- Sn (space group P43212): r2SCAN unit cell volume (12 atoms) 372.0 Å³
- ZrFe2Si2 (space group I4/mmm): r2SCAN unit cell volume 142.4 Å³, number of formula units Z 2, volume per atom 14.24 Å³
- GeSe2 (space group P42/nmc): r²SCAN+rVV10 unit cell volume (Z = 2) 153.4 Å³
- GdIn3 (space group Pm-3m): LDA+U unit-cell volume 93.27 Å³, number of formula units Z 1, volume per atom 23.32 Å³